Task: estimate the r2SCAN result for Hg2Zn4SeTe5 (P3m1).
Answer: VRH shear modulus G 19.77 GPa, modulus of elasticity (Hill average) 52.02 GPa, C11 75.05 GPa, C12 32.14 GPa and C13 29.57 GPa

Q: What does SevenNet-l3i5 (machine-learned potential) give for intermetallic Fe₃RuPt₈ (C2/m, #12) (remark: not the ground state; doubtful: it relaxed to a cell whose proportions differ from the given one's by over 8%)?
A: The VRH shear modulus G is 63.01 GPa, the modulus of elasticity (Hill average) is 174.6 GPa, the highest zone-center phonon frequency of the computed cell is 233.7 cm⁻¹, the Poisson's ratio (Hill) is 0.386, the longitudinal acoustic velocity (polycrystalline average) is 4.403 km s⁻¹ and the polycrystalline transverse sound velocity is 1.899 km s⁻¹.

Q: What does PET-OMat-S+D3(BJ) (machine-learned potential) give for Ag₂Br₅ClNa₄ (Cmmm, #65)?
A: The VRH shear modulus G is 13.03 GPa, the modulus of elasticity (Hill average) is 33.99 GPa, the highest zone-center phonon frequency of the computed cell is 200.7 cm⁻¹, the energy relative to the composition-weighted average of Na₂AgCl₃ and Na₂AgBr₃ in their I4/mmm forms is 9.797 meV/atom, the Poisson's ratio (Hill) is 0.305 and the longitudinal acoustic velocity (polycrystalline average) is 3.310 km s⁻¹.

Q: What does PET-OMAD-S (machine-learned potential) give for OSr₂Te (P4/nmm, #129)?
A: The VRH shear modulus G is 17.52 GPa, the modulus of elasticity (Hill average) is 46.56 GPa, the C11 is 68.95 GPa, the C12 is 63.20 GPa, the C13 is 14.37 GPa and the C33 is 89.73 GPa.

Q: What does PET-OMat-S (machine-learned potential) give for intermetallic NbRu₅Al₄ (P4/mmm, #123)?
A: The VRH shear modulus G is 99.88 GPa, the modulus of elasticity (Hill average) is 256.9 GPa, the C11 is 318.2 GPa, the C12 is 142.8 GPa, the C13 is 137.3 GPa and the C33 is 328.8 GPa.

Task: estimate the CHGNet 0.3.0 (machine-learned potential) result for the barium hafnium iron oxide Ba₂HfFeO₆ (Fm-3m, #225).
Answer: VRH shear modulus G 52.18 GPa, modulus of elasticity (Hill average) 136.5 GPa, C11 169.0 GPa, C12 92.76 GPa, C44 64.40 GPa and Poisson's ratio (Hill) 0.307

Q: What does MACE-MPA-0 (machine-learned potential) give for Ge₂SiSnTe₈ (P-4, #81)?
A: The VRH shear modulus G is 6.19 GPa, the modulus of elasticity (Hill average) is 16.22 GPa, the C11 is 20.25 GPa, the C12 is 6.74 GPa, the C13 is 15.40 GPa and the C33 is 23.81 GPa.

Task: estimate the PBEsol result for TaPtGa (F-43m).
Answer: VRH shear modulus G 75.57 GPa, modulus of elasticity (Hill average) 200.8 GPa, C11 262.6 GPa, C12 161.5 GPa and C44 98.96 GPa